DFT results

We ran r²SCAN on Ir₃Co₂V₄ in No. 12 and found that its largest spin moment within a sphere is 1.18 μB.